First-principles data

NbSeBr (#115)
functional: r2SCAN+rVV10
conventional cell volume: 570.7 Å³
number of atoms in the cell: 24

wurtzite ZnS
functional: Stillinger-Weber (force field)
conventional cell volume (4 atoms): 78.99 Å³

hexagonal WSi$_2$
functional: DFT-PBEsol
conventional cell volume (9 atoms): 120.2 Å³

PbSO (P21212)
functional: SCAN+rVV10
conventional cell volume (12 atoms): 250.4 Å³

Y$_2$C$_2$IBr (#8)
functional: DFT (LDA)
conventional cell volume: 258.4 Å³
number of formula units Z: 2
volume per atom: 21.53 Å³

MgTa$_2$O$_6$ (#62)
functional: HSEsol
conventional cell volume: 402.8 Å³
number of formula units Z: 4

TmCo3P2 (Pmmn)
functional: DFT-r2SCAN
conventional cell volume: 455.4 Å³
number of atoms in the cell: 36

Mg$_2$HfSiO$_6$ (#146)
functional: r2SCAN+D3(BJ)
conventional cell volume (hexagonal axes, 30 atoms): 294.8 Å³

CrVO4-type GaPO4 (Cmcm)
functional: r2SCAN0
conventional cell volume: 242.6 Å³
number of atoms in the cell: 24

YNbO$_4$ (#13)
functional: DFT-r2SCAN
conventional cell volume: 146.6 Å³
number of atoms in the cell: 12
volume per atom: 12.22 Å³

FeF$_3$ (#51)
functional: DFT-HSE06
conventional cell volume: 591.2 Å³
number of formula units Z: 10

low cristobalite (SiO$_2$)
functional: WC
conventional cell volume: 156.5 Å³
number of formula units Z: 4
volume per atom: 13.04 Å³